First-principles data

crystal, symmetry, method, unit cell volume [Å³], number of atoms in the cell
Sb, "I41/amd, #141", DFT-PBEsol, 112.9, 4
OsYH5, "Cmcm, #63", DFT-r2SCAN, 243.6, 28